First-principles data

crystal	space group	system	functional	remark	result
Mg2Ta2VO8	C2/c	-	r²SCAN+U	-	largest phonon frequency in the Brillouin zone 849 cm-1; highest zone-centre LO frequency 847 cm-1; centroid of the phonon DOS 383 cm-1; first-moment Debye temperature 735 K; maximum phonon gap 0 cm-1; E_ZPE 71.2 meV atom⁻¹
triclinic Ge5Si11	No. 1	Si monovacancy, 1a site at (1.0, 0.5, 0.5)	r²SCAN with HSE06 band edges	further charges may be stable	acceptor level (0/-) above Ev 0.82 eV; acceptor level (0/-) below Ec 0.26 eV